Calculated properties

[r²SCAN+rVV10] triclinic C₁₆H₁₉NO₂S [P1̄]: volume = 8.9 Å³ per atom